formula	symmetry	functional	remark	result
Ga$_{4}$SSe$_{3}$	#8	PBE+D3(BJ)	-	volume of the unit cell 758.5 Å³; number of formula units Z 4
C$_{4}$S$_{2}$F$_{12}$	#14	r2SCAN+D4	-	volume of the unit cell 454.3 Å³; number of formula units Z 2
AgAuIn$_{2}$	#164	HSE06	-	volume of the unit cell (Z = 1) 91.49 Å³; volume per atom 22.87 Å³
TiPtO$_{4}$	#10	SCAN+rVV10	-	volume of the unit cell 63.46 Å³; number of formula units Z 1; volume per atom 10.58 Å³
Al2S3	I41md	r2SCAN	doubtful: two programs disagree under PBEsol	volume of the unit cell 480.9 Å³; number of atoms in the cell 20; volume per atom 24.04 Å³
Bi$_{2}$Te$_{3}$	#12	rev-vdW-DF2	doubtful: it relaxed to a cell whose proportions differ from the given one's by over 8%	volume of the unit cell (Z = 2) 357.1 Å³
NaBeAs	#129	PET-OMat-S (machine-learned potential)	-	volume of the unit cell 105.5 Å³; number of atoms in the cell 6
Sc$_{2}$AlN$_{3}$	#71	r2SCAN	-	volume of the unit cell 125.8 Å³; number of formula units Z 2
Zr$_{3}$TiO	#221	SCAN	-	volume of the unit cell (5 atoms) 89.35 Å³
LiCrRhO$_{4}$	#74	PBE+U	-	volume of the unit cell 304.4 Å³; number of formula units Z 4
Ti$_{6}$Al$_{2}$H	#225	r2SCAN	-	volume of the unit cell 532.8 Å³; number of formula units Z 4; volume per atom 14.80 Å³
Rh$_{4}$Ni$_{5}$	#139	PBEsol	-	volume of the unit cell 214.4 Å³; number of atoms in the cell 18
ScCo$_{2}$In	#225	OFR2	-	volume of the unit cell (16 atoms) 229.6 Å³
BaAuGa$_{3}$	#107	PET-OMat-S (machine-learned potential)	-	volume of the unit cell 235.4 Å³; number of atoms in the cell 10; volume per atom 23.54 Å³
MgLa$_{3}$Y$_{2}$	#123	vdW-DF2	-	volume of the unit cell 215.3 Å³; number of atoms in the cell 6
Fe$_{4}$MnCoPt$_{4}$Ni$_{2}$	#99	HSE06	doubtful: the cell isn't fully relaxed	volume of the unit cell 164.9 Å³; number of atoms in the cell 12
KAg$_{2}$SiTe$_{4}$	#121	r2SCAN	-	volume of the unit cell (Z = 2) 502.6 Å³
SrCaS2	P4/nmm	r2SCAN	-	volume of the unit cell 203.5 Å³; number of formula units Z 2; volume per atom 25.44 Å³
Ag$_{2}$ScAlO$_{4}$	#10	PBEsol	-	volume of the unit cell 97.68 Å³; number of atoms in the cell 8; volume per atom 12.21 Å³
CsZn4Sb3	P4/mmm	r2SCAN+rVV10	-	volume of the unit cell (Z = 1) 217.8 Å³
CrCl$_{3}$	#167	r2SCAN	-	volume of the unit cell (hexagonal axes, 24 atoms) 494.2 Å³
TiAlO3	R-3	PBE	-	volume of the unit cell (hexagonal axes, Z = 6) 292.5 Å³
SiGeO4	P1	rigid-ion Morse (force field)	-	volume of the unit cell (12 atoms) 241.3 Å³; volume per atom 20.11 Å³
hcp Ni	#194	r2SCAN	-	volume of the unit cell 21.10 Å³; number of atoms in the cell 2